{"formula": "Ta2CoAl3", "sg": "R-3m", "xc": "BEEF-vdW", "unit cell volume (hexagonal axes, Z = 3) [Å³]": 266.5}